formula, space group, functional, remark, net moment [μB per atom]
YCoRu2C, P4/mmm, r2SCAN, -, 0.00
Ac3NbO6Cl3, P2_1/m, r2SCAN, -, 0.08
UNpIr6, P4/mmm, r2SCAN, -, 0.00
Ti2CuZn8, C2/m, r2SCAN, -, 0.00
Fe(BF4)F, C2/c, r2SCAN+U, -, 0.00
Ni6AlSn, P4/mmm, r2SCAN, -, 0.00
Bi6O8Se, R-3, HSE06, -, 0.00
ZnAlPO, C2/c, r2SCAN+rVV10, -, 0.00
CuC2N2S2, P-1, LDA+U, -, 0.00
EuMg2Si2, I4/mmm, r2SCAN, -, 1.44
MgHg2Cd2Te5, Cm, r2SCAN, -, 0.00
Ag3Bi3MnSe8, R-3m, r2SCAN+rVV10, -, 0.22
potassium hexafluoromolybdate(III) (K3MoF6), Ia-3, r2SCAN, the magnetic order is undecided, 0.30
Na6Ni3Si34, R-3m, HSE06, -, 0.00
Ag3RuF7, Cm, revPBE0, -, 0.18
GdMoO4, I4_1/amd, r2SCAN, -, 1.33